First-principles data

[DFT (PBEsol)] PtCo3Al4 in P4/mmm: unit-cell volume = 96.18 Å³, number of formula units Z = 1
[SevenNet-l3i5 (machine-learned potential)] zinc-blende CdS in F-43m: unit-cell volume (8 atoms) = 209.6 Å³
[PET-MAD-S 1.6 (machine-learned potential)] W6C5 in C2/m: unit-cell volume (Z = 2) = 237.5 Å³
[DFT (r2SCAN)] CuMg in Pm-3m: unit-cell volume = 30.23 Å³, number of atoms in the cell = 2, volume per atom = 15.12 Å³
[DFT (PBEsol)] Zr2Ta3C5 in R-3m: unit-cell volume (hexagonal axes, Z = 3) = 348.5 Å³
[DFT (r2SCAN)] Cu3AlO6 in P-1: unit-cell volume = 111.5 Å³, number of formula units Z = 1
[DFT (r2SCAN)] Al2CTe in I-42d: unit-cell volume = 298.6 Å³, number of atoms in the cell = 16
[rigid-ion Morse (force field)] SiGeO4 in Cmmm: unit-cell volume (12 atoms) = 106.4 Å³
[r2SCANh] Na2O in Fm-3m: unit-cell volume (12 atoms) = 164.6 Å³
[DFT (PBEsol)] Cd2PbSSeTe in I4mm: unit-cell volume (Z = 2) = 299.4 Å³
[DFT (r2SCAN)] CsBaRhH6 in F-43m: unit-cell volume (36 atoms) = 586.4 Å³
[DFT (PBEsol)] In4BN2Sb3 in R3m: unit-cell volume (hexagonal axes, 30 atoms) = 654.2 Å³, volume per atom = 21.81 Å³
[SCAN] TaW in Pmm2: unit-cell volume (8 atoms) = 134.5 Å³
[DFT (PBEsol)] rock-salt SrS in Fm-3m: unit-cell volume (8 atoms) = 213.6 Å³
[r2SCAN+U] brannerite-type MgV2O6: unit-cell volume = 201.8 Å³, number of atoms in the cell = 18, volume per atom = 11.21 Å³
[DFT (r2SCAN)] antifluorite Mg2Si: unit-cell volume (12 atoms) = 253.4 Å³
[GFN1-xTB (tight binding)] Pt in Fm-3m: unit-cell volume (4 atoms) = 69.27 Å³
[DFT (r2SCAN)] SiSeS in P21/c: unit-cell volume = 321.7 Å³, number of atoms in the cell = 12
[DFT (r2SCAN)] K2PtTe2 in Immm: unit-cell volume = 326.3 Å³, number of formula units Z = 2
[DFT (PBEsol)] CMn2 in P-3m1: unit-cell volume (Z = 1) = 28.42 Å³
[BEEF-vdW] Cd3HgS2Te2 in R3m: unit-cell volume (hexagonal axes) = 766.9 Å³, number of atoms in the cell = 24
[r2SCAN+rVV10] LiBa4Ga5Se12 in P-42_1c: unit-cell volume = 1209 Å³, number of atoms in the cell = 44
[r2SCAN+rVV10] Mo9S26 in Cm: unit-cell volume = 1627 Å³, number of atoms in the cell = 70
[PET-MAD-S 1.6 (machine-learned potential)] CdPbAs2 in P-4m2: unit-cell volume = 119.7 Å³, number of atoms in the cell = 4
[HSE12s] YCuTe2 in C2/m: unit-cell volume = 455.4 Å³, number of atoms in the cell = 16
[DFT (r2SCAN)] TiAu4 in I4/m: unit-cell volume (Z = 2) = 169.9 Å³
[GAM] CrN in I4/mmm: unit-cell volume (Z = 2) = 37.25 Å³
[MACE-MPA-0 (machine-learned potential)] Ta2Nb3As5 in C2/m: unit-cell volume = 371.9 Å³, number of formula units Z = 2
[hybrid DFT (HSE06)] RbLi2OCl in P4/mmm: unit-cell volume = 100.4 Å³, number of atoms in the cell = 5
[DFT (r2SCAN)] TiMo2 in I4/mmm: unit-cell volume = 94.21 Å³, number of formula units Z = 2, volume per atom = 15.70 Å³
[DFT (PBE)] Nb2CGa MAX phase: unit-cell volume (Z = 2) = 117.9 Å³
[PET-OMat-S (machine-learned potential)] SiSn in P63/mmc (remark: doubtful: it relaxed to a cell whose proportions differ from the given one's by over 8%): unit-cell volume (4 atoms) = 93.36 Å³, volume per atom = 23.34 Å³